First-principles data

When CsH2P (Cm) is calculated with PET-MAD-S 1.6+D3(BJ) (machine-learned potential), the volume is 21.7 Å³/atom.
We ran r2SCAN meta-GGA on Ba2MgSeO6 (Fm-3m) (biaxial ε∥ = +1.2%, (001) plane) and found that its volume is 12.8 Å³/atom.
We ran r2SCAN+rVV10 on BaTlInAs2 (C2/m) and found that its volume is 30.2 Å³/atom.
We ran r2SCAN meta-GGA on TlAgPbF6 (P4_2nm) and found that its volume is 17.8 Å³/atom.
When GaAl5P5As (Cm) is calculated with optB88-vdW, the volume is 21.3 Å³/atom.
When ThHf8Se18 (R-3m) is calculated with r2SCAN+rVV10, the volume is 26.2 Å³/atom.
When K2Li4BiAs (Pmm2) is calculated with DFT (PBEsol), the volume is 25.6 Å³/atom.
We ran PET-MAD (a learned potential that was trained on r2SCAN), at its own relaxed structure and not DFT's on Pd2ZrGa (Fm-3m) and found that its volume is 16.4 Å³/atom.
When Fe2Pt2NiAuCu2 (P-4m2) ((1+1) SL) is calculated with r2SCAN meta-GGA, the volume is 13.4 Å³/atom.
When K2Ag4Te2Se (C2/m) is calculated with r2SCAN+rVV10, the volume is 26.9 Å³/atom.
We ran r2SCAN meta-GGA on TiIrPtAu (Pmmm) and found that its volume is 15.3 Å³/atom.
We ran HSE03+SOC on Rb4SSe (P4/mmm) (biaxial ε∥ = -0.5%, (001) plane) and found that its volume is 41.2 Å³/atom.